Simulation summary

| compound | functional | remark | result |
|---|---|---|---|
| Bi$_2$Te$_3$/HfNBr vdW heterojunction | r2SCAN+rVV10 with HSE06 band edges | - | electron barrier from HfNBr into Bi$_2$Te$_3$ -0.956 eV |
| MoTe$_2$/MoS$_2$ vdW heterojunction | r2SCAN+rVV10 with HSE06 band edges | - | electron barrier from MoS$_2$ into MoTe$_2$ 0.387 eV |
| HfS2 on MgAl2S4 | r2SCAN+rVV10 with HSE06 band edges | - | electron barrier from MgAl$_2$S$_4$ into HfS$_2$ -1.95 eV |
| GaSe/BiBrTe vdW heterojunction | r2SCAN+rVV10 with HSE06 band edges | - | electron barrier from BiBrTe into GaSe 1.14 eV |
| Mo0.75W0.25Te2 on HfSe2 | r2SCAN+rVV10 with HSE06 band edges | - | electron barrier from HfSe$_2$ into Mo$_{0.75}$W$_{0.25}$Te$_2$ 0.992 eV |
| TiNBr/InSe vdW heterojunction | r2SCAN+rVV10 with HSE06 band edges | - | electron barrier from InSe into TiNBr -1.26 eV |
| SnSe$_2$/MoS$_2$ vdW heterojunction | r2SCAN+rVV10 with HSE06 band edges | - | electron barrier from MoS$_2$ into SnSe$_2$ -0.893 eV |
| CH/PtTeS vdW heterojunction | r2SCAN+rVV10 with HSE06 band edges | unreliable, as it has next to no gap | electron barrier from PtTeS into CH 3.55 eV |
| MoSSe/HfSeS vdW heterojunction | r2SCAN+rVV10 with HSE06 band edges | - | electron barrier from HfSeS into MoSSe 1.06 eV |
| PtSeTe/HfNBr vdW heterojunction | r2SCAN+rVV10 with HSE06 band edges | - | electron barrier from HfNBr into PtSeTe 0.363 eV |
| YOI/WSe$_2$ vdW heterojunction | r2SCAN+rVV10 with HSE06 band edges | - | electron barrier from WSe$_2$ into YOI 1.10 eV |
| WS$_2$/WSe$_2$ vdW heterojunction | r2SCAN+rVV10 with HSE06 band edges | - | electron barrier from WSe$_2$ into WS$_2$ -0.280 eV |
| CdCl$_2$/In2Se3-oct vdW heterojunction | r2SCAN+rVV10 with HSE06 band edges | - | electron barrier from In$_2$Se$_3$-oct into CdCl$_2$ 1.84 eV |